Calculations on ilmenite-type ZnTiO3 with r2SCAN+U+rVV10 yield a r2SCAN+U phonon thermal conductivity in the a direction at 300 K from Boltzmann transport theory of 7.45 W/(m K), a lattice thermal conductivity along the b axis at 300 K (BTE, r2SCAN+U) of 7.45 W/(m K), a c-axis lattice thermal conductivity at 300 K from the Boltzmann transport equation with r2SCAN+U of 6.21 W/(m K), a four-phonon contribution to the total scattering rate of heat-carrying phonons at 300 K (BTE, r2SCAN+U) of 11.2 %, a Λ_50 (r2SCAN+U phonon BTE, 300 K) of 41.4 nm and a directionally averaged isotopically pure lattice thermal conductivity κ_lat at 300 K from the Boltzmann transport equation with r²SCAN+U of 7.11 W/(m K).